Computed values

With r²SCAN, we obtain for Y2Ir2Ge (C2/c, no. 15) a main component V_zz of the EFG tensor at Y of 7.68 ×10²¹ V/m², an yttrium electric field gradient (EFG) asymmetry parameter of 0.99, a main component V_zz of the EFG tensor at Ge of -4.82 ×10²¹ V/m², a germanium electric field gradient (EFG) asymmetry parameter of 0.48, a Ge quadrupolar coupling constant C_Q (absolute value) of 22.9 MHz and a highest Ge NQR frequency of 3.74 MHz. With r2SCAN0, we obtain for CuAu-ordered CuInS2 (P-4m2) (-0.5% uniaxial strain along [110]) a calculated E_g of 2.13 eV. Experiment gives unstrained CuInS2 (phase not stated) a band gap of 1.55 eV (77 K). With r2SCAN with HSE06 band edges, we obtain for the Al_Si defect in Ru3Al2Si3 (P-1, no. 2) (site 2i at 0.46 0.58 0.65, in the growth that favours it most) a charge-state 0 formation energy (E_F at the VB maximum) of 0.18 eV and a charge-state -1 formation energy (E_F at the VB maximum) of 0.18 eV. Calculations on CaPdAu2 (P4/mmm, no. 123) with r²SCAN yield a spectral reflectance R(λ) at 450 nm of 44 %, a spectral reflectance R(λ) at 550 nm of 53 %, a spectral reflectance R(λ) at 633 nm of 66 % and a spectral reflectance R(λ) at 650 nm of 68 %. With r²SCAN, we obtain for LiAg3Ru2O6 (C2/m) a one-dimensional rms displacement of Li atoms at 298 K of 0.121 Å, a one-dimensional rms displacement of Ag atoms at 298 K of 0.092 Å, a one-dimensional rms displacement of Ru atoms at 298 K of 0.067 Å and a one-dimensional rms displacement of O atoms at 298 K of 0.082 Å. Calculations on SrMg2PtGe (I4mm, no. 107) with r²SCAN yield an elastic tensor component C11 of 105 GPa, an elastic tensor component C12 of 25.8 GPa, an elastic tensor component C13 of 50.5 GPa, an elastic tensor component C33 of 107 GPa, an elastic tensor component C44 of 26.7 GPa and an elastic tensor component C66 of 31.2 GPa. With r²SCAN, we obtain for the Ga_Pt defect in CoPt2Ni9 (P4/mmm, no. 123) (1 in 8) a substitutional energy of -0.62 eV. With HSE06 + spin-orbit coupling, we obtain for IrBiP (P2_1/c, no. 14) a thermopower of the undoped material at 300 K assuming DOS-proportional scattering of -72 uV/K, a thermopower of the undoped material at 600 K assuming DOS-proportional scattering of -122 uV/K and a thermopower of the undoped material at 900 K assuming DOS-proportional scattering of -104 uV/K. Calculations on Cd2SnSiSb4 (I-42m, no. 121) with r2SCAN+SOC yield an average volume per atom of 32.6 Å³/atom. Calculations on YZn2Si2 (C2/m) with GGA-PBEsol yield a longitudinal acoustic velocity (polycrystalline average) of 4.618 km/s, a shear sound speed (polycrystalline) of 1.631 km/s and an elastic-constant Debye temperature T_D of 215.0 K. Calculations on rhombohedral AlF3(01-12) with an orthorhombic BiGaO3(100) overlayer with r2SCAN+rVV10 yield a W_sep of 1.28 J m⁻², a shortest distance across the interface of 1.80 Å and a dipole-induced potential shift at the interface of -3.44 eV. Calculations on Ag4Cd4Ga3AlTe6Se6 (P2, no. 3) with r2SCAN with the gap of HSE06, with independent particles yield an extinction coefficient κ of the film at a wavelength of 248 nm of 1.64 and a n_film(248 nm) of 2.78. Calculations on AuSb2As (Cm, no. 8) with r²SCAN yield a spectral reflectance R(λ) at 450 nm of 77 %, a spectral reflectance R(λ) at 550 nm of 76 %, a spectral reflectance R(λ) at 633 nm of 72 % and a spectral reflectance R(λ) at 650 nm of 72 %. Calculations on the Be_i defect in Cd3BeS4 (P-43m, no. 215) (in the growth that favours it most) with r2SCAN with HSE06 band edges (remark: further charges may be stable) yield a defect formation energy E^f for a mid-gap Fermi level of 0.76 eV. With r²SCAN, we obtain for CmSi2 (I4_1/amd, no. 141) a calculated E_g of 0.00 eV. Calculations on BaNiGe (001) (Cmce, no. 64) (11.6 Å film) with optPBE-vdW yield a work function φ of 3.99 eV.